crystal & symmetry & case & theory & remark & result & experiment \\
\hline
RbBe2F5 & C2 & +3% shear strain between [010] and [100] & PBEsol & - & lowest optical phonon at the zone centre (negative if imaginary) 47.20 cm⁻¹; mean electronic relative permittivity 1.883; long-wavelength refractive index (mean over directions) 1.372 & unstrained RbBe2F5 (phase not stated): refractive index 1.332 (mean index) \\
Cd4ZnSeTe4 & Cm & - & PBEsol & - & lowest optical phonon at the zone centre (negative if imaginary) 31.77 cm⁻¹ & - \\
2H-gold & - & uniaxial [11-20] strain of +1%, laterally clamped & LDA & - & lowest optical phonon at the zone centre (negative if imaginary) 30.37 cm⁻¹ & - \\
zinc diarsenide & I4$_{1}$22, #98 & - & PBEsol & - & lowest optical phonon at the zone centre (negative if imaginary) 67.04 cm⁻¹; mean lattice thermal conductivity at 300 K 4.115 W/(m K); lattice thermal conductivity across the c axis at 300 K 3.252 W/(m K); lattice thermal conductivity along the c axis at 300 K 5.841 W/(m K); mean lattice thermal conductivity at 300 K with a single isotope of each element 4.145 W/(m K) & - \\
TaWMo$_{2}$S$_{8}$ & P3m1, #156 & biaxially strained by +1.5% in the (0001) plane & rVV10 & - & lowest optical phonon at the zone centre (negative if imaginary) 16.20 cm⁻¹ & - \\
CaReF$_{6}$ & R-3, #148 & biaxially strained by -1% in the (11-20) plane & PET-OMat-S (machine-learned potential) & - & lowest optical phonon at the zone centre (negative if imaginary) 17.97 cm⁻¹ & - \\
CuPO$_{2}$ & I-42d, #122 & - & PBEsol & - & lowest optical phonon at the zone centre (negative if imaginary) -603.9 cm⁻¹ & - \\
TiNH & F-43m, #216 & - & PBEsol & doubtful & lowest optical phonon at the zone centre (negative if imaginary) -166.0 cm⁻¹ & - \\
LaBiAl$_{2}$O$_{6}$ & Imm2, #44 & +3% strain applied along the [100] axis & SevenNet-0 (machine-learned potential) & - & lowest optical phonon at the zone centre (negative if imaginary) -37.13 cm⁻¹ & - \\
TaCuSi$_{2}$ & P4/nmm, #129 & - & PBEsol & - & lowest optical phonon at the zone centre (negative if imaginary) 107.3 cm⁻¹ & - \\
Sn$_{3}$AsO$_{4}$F$_{3}$ & R3, #146 & keeping the Sn$_{3}$PO$_{4}$F$_{3}$ lattice & r²SCAN & - & lowest optical phonon at the zone centre (negative if imaginary) 61.84 cm⁻¹; mean electronic relative permittivity 3.653; long-wavelength refractive index (mean over directions) 1.911; birefringence (extraordinary less ordinary index) 0.023 & - \\
La2Ga2O2Se3S & Pmc21 & - & SevenNet-0 (machine-learned potential) & - & lowest optical phonon at the zone centre (negative if imaginary) 41.62 cm⁻¹ & - \\
MgScCu4 & F-43m & - & r²SCAN & - & lowest optical phonon at the zone centre (negative if imaginary) 119.3 cm⁻¹ & - \\
SbAlO$_{2}$S & P4mm, #99 & - & MACE-MPA-0 (machine-learned potential) & - & lowest optical phonon at the zone centre (negative if imaginary) -65.84 cm⁻¹ & - \\
Si$_{3}$GeC$_{6}$ & Cm, #8 & biaxially strained by -0.75% in the (100) plane & HSE06 & - & lowest optical phonon at the zone centre (negative if imaginary) 173.1 cm⁻¹ & - \\
InAlPAs & Cc, #9 & - & PBEsol & - & lowest optical phonon at the zone centre (negative if imaginary) 68.13 cm⁻¹ & - \\
Ga$_{2}$TeS & P6$_{3}$mc, #186 & external pressure of 2 GPa & LDA & - & lowest optical phonon at the zone centre (negative if imaginary) 25.53 cm⁻¹ & - \\
magnesium silicide & Fm-3m, #225 & under biaxial strain of +2% in the (111) plane, other dimensions fixed & PBEsol+D3(BJ) & - & lowest optical phonon at the zone centre (negative if imaginary) 277.7 cm⁻¹ & - \\
Mg3ZnSe4 & R-3m & - & PET-OMAD-S (machine-learned potential) & - & lowest optical phonon at the zone centre (negative if imaginary) 50.37 cm⁻¹ & - \\
ScAgCuIn & F-43m & -2% biaxial strain in the (001) plane & HSE06 & - & lowest optical phonon at the zone centre (negative if imaginary) 106.1 cm⁻¹ & - \\
Cs$_{4}$RbCuO$_{2}$Te & P4/mmm, #123 & +3.38% [110]/[001] shear strain & SevenNet-0 (machine-learned potential) & - & lowest optical phonon at the zone centre (negative if imaginary) 29.93 cm⁻¹ & - \\
rhombohedral Cd₄SSeTe₂ & R3m, No. 160 & - & PBEsol & - & lowest optical phonon at the zone centre (negative if imaginary) 23.41 cm⁻¹; mean lattice thermal conductivity at 300 K 3.258 W/(m K); lattice thermal conductivity across the c axis at 300 K 3.570 W/(m K); mean lattice thermal conductivity at 300 K with a single isotope of each element 3.304 W/(m K) & - \\
TiMnRhSn & F-43m, #216 & - & HSE06 & - & lowest optical phonon at the zone centre (negative if imaginary) 216.7 cm⁻¹ & - \\
Pt$_{3}$TeSe$_{5}$ & R3, #146 & - & r2SCAN+D3(BJ) & - & lowest optical phonon at the zone centre (negative if imaginary) 94.40 cm⁻¹ & - \\